r2SCAN run on YbV4O8 (No. 14) finished: net moment per formula unit = 6.00 μB
r2SCAN run on ScAu4 (I4/m) finished: magnetic moment = 0.00 μB/formula unit
BEEF-vdW run on Ti4TaCo5 (No. 123) finished: total magnetic moment per formula unit = 5.29 Bohr magnetons
r2SCAN+rVV10 run on A15 Nb3Au (remark: the magnetic order is undecided) finished: total magnetic moment per formula unit = 0.62 μB
PBEsol run on B2 CoFe (Pm-3m) finished: total magnetic moment per formula unit = 4.53 Bohr magnetons
PBE run on WBe (No. 221) finished: total spin moment = 0.00 μB/formula unit
r2SCAN+rVV10 run on TlAl2F7 (No. 51) finished: total spin moment per formula unit = 0.00 μB
PBE+U run on Li4Cr3AlO8 (No. 5) (remark: another spin order may be lower) finished: total magnetic moment = 2.99 μB per formula unit
r2SCAN run on ZnAl (No. 166) finished: magnetic moment = 0.00 μB/formula unit
r2SCAN run on CaYO(BO3) (Pnma) finished: net magnetic moment = 0.00 μB per formula unit
r2SCAN run on MnCuGa (No. 194) (remark: other calculations of this phase find no net moment) finished: magnetic moment = 3.62 μB per formula unit
r2SCAN run on Ni3Pt2Ga10 (No. 127) finished: total magnetic moment = 0.00 μB per formula unit
r2SCAN run on Pb2VO4 (I4/mmm) (remark: the magnetic order is undecided) finished: magnetic moment per formula unit = 0.00 μB
r2SCAN run on Ge3SiO8 (P21/c) finished: total spin moment = 0.00 μB/formula unit
r2SCAN run on Li2TiH6 (P-62m) finished: total spin moment per formula unit = 0.00 μB
PBEsol run on Na2Pt3Se (R-3m) finished: magnetic moment per formula unit = 0.00 μB
vdW-DF2 run on LaCoGe3 (No. 107) finished: total spin moment per formula unit = 0.00 μB
r2SCAN run on YbHgO2 (No. 166) finished: total spin moment = 0.00 μB/formula unit
r2SCAN run on YSc3 (No. 63) finished: net magnetic moment = 2.70 μB/formula unit
r2SCAN run on Ho6PtAu (No. 38) (remark: 4f moments left out; the magnetic order is undecided) finished: total spin moment per formula unit = 2.63 μB
r2SCAN+rVV10 run on Hg2SnGeAs4 (No. 82) finished: magnetic moment per formula unit = 0.00 μB
LDA run on Ti2CrN3 (I4/mmm) (remark: other calculations of this phase find no net moment) finished: total magnetic moment = 1.82 μB per formula unit
r2SCAN run on Ca6Al2NF (No. 225) finished: total magnetic moment = 0.6 μB/formula unit
PBEsol run on Mg6RuS6O2 (No. 139) (remark: another spin order may be lower) finished: magnetic moment per formula unit = 2.00 μB